Calculated properties

Within EAM (force field), Pd3NiAu2 (space group P4/mmm) is found to have a bulk elastic modulus of 170 GPa.

Within r2SCAN with spin–orbit coupling, Pt2NiAl (space group Fm-3m) is found to have a platinum orbital moment m_orb for S ∥ a of -0.005 μ_B and a nickel orbital moment m_orb for S ∥ a of 0.035 μ_B.

Within r2SCAN, TaV2C (space group P63/mmc) is found to have a formation enthalpy of -0.35 eV per atom.

Fe5CoGa2 (space group Pbam) was studied in r2SCAN, where its atomic volume equals 12.1 Å3/atom.

Within r2SCAN, CoMnS3 (space group P-1) is found to have a formation enthalpy of -0.65 eV per atom.

Within vdW-DF3-opt2, Zr8NiPtAl2 (space group P422) is found to have a DOS within ~0.4 eV of E_F of 1.305 states/eV per atom.

Within r2SCAN+U, Ni3Mn2Sb(PO4)6 (space group P1) is found to have a shortest P–O distance of 1.48 angstrom, a shortest Ni–O distance of 1.91 angstrom, a shortest Sb–O distance of 1.91 angstrom and a shortest Mn–O distance of 1.97 angstrom.

CaErInCl6 (space group P-31c) was studied in r2SCAN+rVV10, where its m*_DOS (electrons) equals 3.0 m_e, its 300 K effective density of conduction-band states N_C equals 1.3e+20 cm⁻³, its energy separation to the next conduction band equals 0.00 eV, its m_h equals 1.0 m_e, its hole DOS mass m_dh equals 1.0 m_e and its effective density of states in the valence band at room temperature equals 2.5e+19 cm⁻³.

RbBi4S6 (space group Cmcm) was studied in r2SCAN+rVV10, where its principal EFG component V_zz at the Rb site equals 2.53 ×10²¹ V/m², its Rb quadrupolar asymmetry parameter η_Q equals 0.13, its magnitude of C_Q(Rb) equals 8.17 MHz and its position of the highest-frequency peak in the rubidium NQR spectrum equals 4.10 MHz.

A randomly mixed alloy of Ca4Bi0.467Sb1.533O (space group I4/mmm) was studied in r2SCAN+rVV10, where its formation enthalpy equals -1.85 eV per atom.

Within r2SCAN, MoSSe (space group Pnma) is found to have a formation enthalpy of -0.44 eV per atom.

Within HISS, V5W3Pd4 (space group I4mm) (I4mm configuration, 33% heteroatomic pairs) is found to have a calculated band gap of 0.00 eV.

CaCrO4 (space group I41/a) was studied in r2SCAN, where its Ca RMS displacement per axis at 0 K equals 0.050 angstrom, its Cr RMS displacement per axis at 0 K equals 0.039 angstrom and its O RMS displacement per axis at 0 K equals 0.061 angstrom.

Within r2SCAN+U, Ca2CoSbO6 (space group P2_1/c) is found to have an E above hull of 39 meV atom⁻¹, a density of 5.12 g cm⁻³ and a formation energy with SOC of -2.294 eV per atom.

Carbon substituting for oxygen (C_O) in epsilon-Ag2V4O11 (space group C2/m) (Wyckoff position 4i (0.32, 0, 0.36)) was studied in r2SCAN with HSE06 band edges (remark: further charges may be stable), where its (+3/+4) CTL above the VBM equals 1.09 eV and its (+3/+4) CTL below the CBM equals 0.80 eV.

Within r2SCAN, CuAlGeSiP4 (space group Pc) is found to have a bulk elastic modulus of 96 GPa.